Simulation summary

| Crystal | Symmetry | Functional | Magnetic moment [μB per formula unit] |
|---|---|---|---|
| PtFeP2 | P21/m | SCAN+rVV10 | 0.44 |
| MoSi2N4 | P6_3/mmc, no. 194 | r²SCAN+rVV10 | 0.00 |